DFT results

Within r2SCAN+rVV10 shifted to the HSE06 gap, triclinic C8H5Cl2NO2S4 (P-1) is found to have an onset of direct absorption at 1 per μm of 3.01 eV, a theoretical onset above band gap of 0.04 eV, an onset of direct absorption at 10 per μm of 3.16 eV, a direct absorption at 589 nm of 0.00 per μm and an efficiency of an ideal solar cell 0.5 μm thick by direct absorption of 4.4 %.

Within r2SCAN+rVV10 shifted to the HSE06 gap, monoclinic InK2P2S7 (C2/m) is found to have an onset of direct absorption at 1 per μm of 3.22 eV, a theoretical onset above band gap of 0.21 eV, an onset of direct absorption at 10 per μm of 4.13 eV, a direct absorption at 589 nm of 0.00 per μm and an efficiency of an ideal solar cell 0.5 μm thick by direct absorption of 2.5 %.

orthorhombic Br4Cu2RbTl (I222) was studied in r2SCAN+rVV10 shifted to the HSE06 gap, where its onset of direct absorption at 1 per μm equals 4.01 eV, its theoretical onset above band gap equals 0.29 eV, its onset of direct absorption at 10 per μm equals 4.01 eV, its direct absorption at 589 nm equals 0.00 per μm and its efficiency of an ideal solar cell 0.5 μm thick by direct absorption equals 0.0 %.

orthorhombic Bi3GaO6 (Cmc21) was studied in r2SCAN shifted to the HSE06 gap, where its onset of direct absorption at 1 per μm equals 3.92 eV, its theoretical onset above band gap equals 0.23 eV, its onset of direct absorption at 10 per μm equals 4.10 eV, its direct absorption at 589 nm equals 0.00 per μm and its efficiency of an ideal solar cell 0.5 μm thick by direct absorption equals 0.1 %.